When PrPdSb [P63/mmc] is calculated with r2SCAN meta-GGA, the plasma frequency ω_p is 1.75 eV, the r.m.s. Fermi speed is 2.71 ×10⁵ m/s, the electrical resistivity times electron MFP is 64.2 ×10⁻¹⁶ Ω m², the plasma frequency along the direction where it is lowest is 1.17 eV, the max. plasma freq. is 1.98 eV and the product of bulk resistivity and mean free path (ρ_0λ) along the optimal axis is 53.0 ×10⁻¹⁶ Ω m².
When HfGd2N3 [P-3m1] is calculated with r2SCAN meta-GGA, the plasma frequency ω_p is 4.74 eV, the r.m.s. Fermi speed is 8.16 ×10⁵ m/s, the electrical resistivity times electron MFP is 18.3 ×10⁻¹⁶ Ω m², the plasma frequency along the direction where it is lowest is 3.52 eV, the max. plasma freq. is 5.25 eV and the product of bulk resistivity and mean free path (ρ_0λ) along the optimal axis is 15.2 ×10⁻¹⁶ Ω m².
When Ni5MgSc6 [Cmmm] is calculated with r2SCAN meta-GGA, the plasma frequency ω_p is 4.43 eV, the r.m.s. Fermi speed is 4.35 ×10⁵ m/s, the electrical resistivity times electron MFP is 11.3 ×10⁻¹⁶ Ω m², the plasma frequency along the direction where it is lowest is 4.33 eV, the max. plasma freq. is 4.58 eV and the product of bulk resistivity and mean free path (ρ_0λ) along the optimal axis is 10.9 ×10⁻¹⁶ Ω m².
We ran r2SCAN meta-GGA on Ir5VTi6 [Cmmm] and found that its plasma frequency ω_p is 4.06 eV, its r.m.s. Fermi speed is 4.68 ×10⁵ m/s, its electrical resistivity times electron MFP is 14.2 ×10⁻¹⁶ Ω m², its plasma frequency along the direction where it is lowest is 2.90 eV, its max. plasma freq. is 5.55 eV and its product of bulk resistivity and mean free path (ρ_0λ) along the optimal axis is 7.70 ×10⁻¹⁶ Ω m².
When RuFeScP2 [I-4m2] is calculated with r2SCAN meta-GGA, the plasma frequency ω_p is 4.02 eV, the r.m.s. Fermi speed is 4.38 ×10⁵ m/s, the electrical resistivity times electron MFP is 14.8 ×10⁻¹⁶ Ω m², the plasma frequency along the direction where it is lowest is 3.50 eV, the max. plasma freq. is 4.90 eV and the product of bulk resistivity and mean free path (ρ_0λ) along the optimal axis is 10.7 ×10⁻¹⁶ Ω m².
When Ba2SiP3 [Cmce] is calculated with r2SCAN+rVV10, the plasma frequency ω_p is 2.64 eV, the r.m.s. Fermi speed is 4.42 ×10⁵ m/s, the electrical resistivity times electron MFP is 36.7 ×10⁻¹⁶ Ω m², the plasma frequency along the direction where it is lowest is 0.80 eV, the max. plasma freq. is 4.28 eV and the product of bulk resistivity and mean free path (ρ_0λ) along the optimal axis is 15.8 ×10⁻¹⁶ Ω m².
We ran r2SCAN meta-GGA on Fe2La2B2C [C2/m] and found that its plasma frequency ω_p is 1.79 eV, its r.m.s. Fermi speed is 1.95 ×10⁵ m/s, its electrical resistivity times electron MFP is 34.3 ×10⁻¹⁶ Ω m², its plasma frequency along the direction where it is lowest is 1.05 eV, its max. plasma freq. is 2.62 eV and its product of bulk resistivity and mean free path (ρ_0λ) along the optimal axis is 17.5 ×10⁻¹⁶ Ω m².
When MgIrSb [F-43m] is calculated with r2SCAN meta-GGA, the plasma frequency ω_p is 6.56 eV, the r.m.s. Fermi speed is 7.64 ×10⁵ m/s and the electrical resistivity times electron MFP is 9.08 ×10⁻¹⁶ Ω m².